First-principles data

Crystal; Space group; Case; Method; Peak τ-scaled power factor σS²/τ at 300 K [×10¹⁰ W/(m K² s)]; Peak τ-scaled power factor σS²/τ at 600 K [×10¹⁰ W/(m K² s)]; Peak τ-scaled power factor σS²/τ at 900 K [×10¹⁰ W/(m K² s)]
Nb2Ru3Ge2; R3m; conduction electrons; HSE06 + SOC; 7.3; 19; 32
BaSrCaWO6; P-1; conduction electrons; HSE06 + SOC; 14; 36; 50
LaYS2F2; P4mm; conduction electrons; HSE06 + SOC; 3.2; 8.9; 16
ZrP2O6F2; P-3m1; conduction electrons; HSE06 + SOC; 8.2; 17; 26